Simulation summary

ZnTa2N4 [Fd-3m] by HISS → electron band mass 0.28 m₀
C12H9N3O2S [P-1, #2] by r2SCAN+rVV10 → electron band mass 9.70 m₀
Sr3Mg2Li2As4 (strontium magnesium lithium arsenide) [P-3m1, #164] by r2SCAN+rVV10 → electron band mass 0.40 m₀
potassium tetrachromate [Pc, #7] by r2SCAN meta-GGA → electron band mass 16.00 m₀
SnZrO3 (tin zirconium oxide) [P4mm, #99], under uniaxial strain of -1% in the [110] direction by r2SCAN meta-GGA → electron band mass 0.33 m₀
Na4HgP2 (sodium mercury phosphide) [R-3m, #166], under uniaxial strain of +0.75% in the [0001] direction by PBEsol+D3(BJ) → electron band mass 0.22 m₀
Na3Dy2YTe6 (sodium dysprosium yttrium telluride) [C2/m, #12] by r2SCAN+rVV10 → electron band mass 0.45 m₀
Ba4AsTe2I [I4/mmm, #139] by LAK → electron band mass 0.39 m₀
1T-SnSSe, two-dimensional crystal, 3 ML by GLLB-SC → electron band mass 0.37 m₀
K2CdSiTe4 [Fmm2, #42] by r2SCAN meta-GGA → electron band mass 0.57 m₀
ZnN2F2 [P-3m1, #164] by r2SCAN+rVV10 → electron band mass 0.80 m₀
C18H16Cl2N2O2 [P-1] by r2SCAN+rVV10 → electron band mass 2.90 m₀